Calculated properties

compound	symmetry	method	ionization potential (IP) of the isolated layer [eV]	monolayer electron affinity χ [eV]	layer thickness z_max − z_min from atomic coordinates [Å]	layer strain upon isolation from the bulk [%]	center-to-center distance between adjacent layers in the bulk [Å]	shortest interlayer contact distance d_min [Å]
BiPaS4	P2/m, no. 10	r2SCAN+rVV10	6.84	5.01	2.88	0.0	5.82	3.65